Computed values

Formula, Symmetry, Theory, Formation energy [eV/atom]
tetragonal Bi2Re2O9, I4/mmm, DFT-r2SCAN, -1.61
cubic CoZn, Pm-3m, DFT (LDA), -0.03